First-principles data

Task: estimate the r2SCAN meta-GGA result for rhombohedral scandium hafnium platinum germanide ScHf₆Pt₇Ge₇ (R3, #146).
Answer: conventional cell volume (hexagonal axes, 63 atoms) 1234 Å³ and volume per atom 19.58 Å³

Task: estimate the r²SCAN+U result for monoclinic nickel vanadium oxide Ni₂V₈O₁₅ (C2/c, #15).
Answer: conventional cell volume (100 atoms) 995.0 Å³ and volume per atom 9.950 Å³

Q: What does optB88-vdW give for La2Co2GaAs (Imm2)?
A: The conventional cell volume (Z = 2) is 252.3 Å³ and the volume per atom is 21.03 Å³.

Task: estimate the r2SCAN meta-GGA result for rhombohedral vanadium nitride V₃N₂ (R3̄c, #167).
Answer: conventional cell volume (hexagonal axes, Z = 6) 291.3 Å³ and volume per atom 9.710 Å³

Task: estimate the r²SCAN+U result for rhombohedral manganese hafnium oxide MnHfO₃ (R3̄, #148).
Answer: conventional cell volume (hexagonal axes, 30 atoms) 366.3 Å³

Q: What does rev-vdW-DF2 give for trigonal In₂Al₄N₅P (P3m1, #156)?
A: The conventional cell volume is 164.9 Å³, the number of formula units Z is 1 and the volume per atom is 13.74 Å³.

Task: estimate the DFT (PBEsol) result for triclinic GaPSSe₃ (P1, #1).
Answer: conventional cell volume 147.3 Å³ and number of formula units Z 1

Q: What does PET-OMAD-S+D3(BJ) (machine-learned potential) give for cinnabar-type mercury selenide?
A: The conventional cell volume (6 atoms) is 142.3 Å³.

Task: estimate the optB88-vdW result for SnWMoSe6 (Cm).
Answer: conventional cell volume 418.6 Å³ and number of formula units Z 2

Task: estimate the r2SCAN meta-GGA result for rhombohedral calcium yttrium selenide CaYSe₂ (R3̄m, #166).
Answer: conventional cell volume (hexagonal axes, Z = 3) 296.9 Å³ and volume per atom 24.74 Å³

Q: What does DFT (PBEsol) give for tetragonal Li₂AgPSe₄ (I4̄2m, #121)?
A: The conventional cell volume (Z = 2) is 361.1 Å³.

Q: What does r2SCAN meta-GGA give for ZrBe2C2 (P-3m1)?
A: The conventional cell volume (5 atoms) is 47.10 Å³.